* B3P2As (P3m1): GFN1-xTB (tight binding) volume of the unit cell (Z = 1) 73.95 Å³
* MgHfN2 (I41/amd): HSE06 volume of the unit cell 178.4 Å³, number of formula units Z 4
* HfZr4MoN6 (P3m1): r²SCAN+SOC volume of the unit cell 139.3 Å³, number of atoms in the cell 12
* Zn4TeS3 (P-43m): r²SCAN+rVV10 volume of the unit cell 171.3 Å³, number of atoms in the cell 8
* LiBi8InTe14 (P2/m): MACE-MPA-0+D3(BJ) (machine-learned potential) volume of the unit cell 781.4 Å³, number of atoms in the cell 24
* WPd4 (I4/m): vdW-DF3-opt1 volume of the unit cell 147.3 Å³, number of atoms in the cell 10
* CdBrI (P-4m2): PBE+D3(BJ) (remark: doubtful) volume of the unit cell (Z = 2) 220.1 Å³, volume per atom 36.68 Å³
* Sr2ZrMnO6 (Fm-3m): LDA+U (remark: not the ground state) volume of the unit cell (Z = 4) 480.6 Å³, volume per atom 12.02 Å³
* La3MnGaS7 (P63): HSE06 (remark: not the ground state) volume of the unit cell 554.4 Å³, number of atoms in the cell 24
* C8H11Cl2O2PPd (P-1): r²SCAN+rVV10 volume of the unit cell (50 atoms) 557.5 Å³
* ordered HgS0.5Te0.5 (R3m): LDA volume of the unit cell (hexagonal axes, 12 atoms) 345.8 Å³, volume per atom 28.81 Å³
* MgRh4B4 (P42/nmc): r2SCAN volume of the unit cell 201.1 Å³, number of formula units Z 2, volume per atom 11.17 Å³
* C6H8N10O10 (P-1): r²SCAN+D3(BJ) volume of the unit cell 334.8 Å³, number of atoms in the cell 34, volume per atom 9.848 Å³
* IrIn3 (Cmcm): PBEsol volume of the unit cell (Z = 4) 327.9 Å³
* RbTlFeCrVO5(PO4) (C2/m): r²SCAN+U volume of the unit cell 929.4 Å³, number of atoms in the cell 60
* Hg3TeS2F6 (P-3m1): r²SCAN+rVV10 volume of the unit cell (Z = 1) 242.5 Å³
* Nb3B2 (P4/mbm): HSE06 volume of the unit cell 125.4 Å³, number of atoms in the cell 10
* Co5Ge (P-3m1): HSE06 volume of the unit cell 72.24 Å³, number of atoms in the cell 6
* B2 TiRu (Pm-3m): PBEsol volume of the unit cell 28.23 Å³, number of formula units Z 1, volume per atom 14.11 Å³
* Ca2Ag2Al (Immm): LDA volume of the unit cell (10 atoms) 224.7 Å³, volume per atom 22.47 Å³
* Ga2SiS (I-42d): MACE-MPA-0 (machine-learned potential) volume of the unit cell 350.3 Å³, number of atoms in the cell 16, volume per atom 21.89 Å³
* BaFe2N2 (Cmmm): r2SCAN volume of the unit cell 168.3 Å³, number of atoms in the cell 10, volume per atom 16.83 Å³
* beta-Mg3As2 (P-3m1): PET-OMat-S+D3(BJ) (machine-learned potential) volume of the unit cell (5 atoms) 102.6 Å³
* Ti3CuB4 (Pmmm): r2SCAN volume of the unit cell (Z = 1) 79.27 Å³
* CoPt2Ni (P2/m): SevenNet-l3i5 (machine-learned potential) volume of the unit cell (4 atoms) 54.25 Å³
* Cr3Mo3Ge2 (R32): PBEsol volume of the unit cell (hexagonal axes) 318.7 Å³, number of atoms in the cell 24, volume per atom 13.28 Å³
* La2Pd2ZnHgGa4 (C222): PBEsol volume of the unit cell 394.1 Å³, number of formula units Z 2
* In3PAs2 (Cmc21): PBEsol volume of the unit cell 653.0 Å³, number of formula units Z 4
* YbMg2RuH8 (P-3m1): r2SCAN volume of the unit cell 112.0 Å³, number of atoms in the cell 12
* ordered RbAlSe1.5S0.5 (P1): r2SCAN volume of the unit cell (8 atoms) 249.5 Å³
* Cu37Ga9Si6 (R3m): PBEsol volume of the unit cell (hexagonal axes) 1880 Å³, number of formula units Z 3
* Cs2ZrSe3 (Cmcm): r²SCAN+rVV10 volume of the unit cell (24 atoms) 883.4 Å³